First-principles data

1. tetragonal Au1 Ir1 Sr4 (P4/mmm): DFT (r2SCAN) imaginary part of the interband dielectric function at 3 eV 4.1, imaginary part of the interband dielectric function at 5 eV 4.2